Simulation summary

According to derived from AMSET without the carriers' screening of phonons (r2SCAN's bands fitted to HSE06's, with spin-orbit coupling), and from the phonons' Boltzmann equation (r2SCAN+U+rVV10), ZrGeO3 (#148) has a p-type zT_max at 600 K with κ_lat extrapolated from 300 K of 0.0364.
According to derived from AMSET without the carriers' screening of phonons (r2SCAN's bands fitted to HSE06's, with spin-orbit coupling), and from the phonons' Boltzmann equation (r2SCAN), GaZn2CuTe4 (#121) has a p-type zT_max at 600 K with κ_lat extrapolated from 300 K of 0.185.